Simulation summary

Task: estimate the r2SCAN meta-GGA result for triclinic Mg₃ZnCd₂S₄Se₂ in P1, no. 1.
Answer: volume of the unit cell 288.0 Å³ and number of atoms in the cell 12

Task: estimate the SG4 result for tetragonal NbRu₂RhAl₂ in P4mm, no. 99.
Answer: volume of the unit cell (Z = 1) 84.13 Å³